Simulation summary

With rMS-RPBEl, we obtain for Mg3YTe4 (Cmmm) a cell volume per atom of 28.0 Å³ per atom.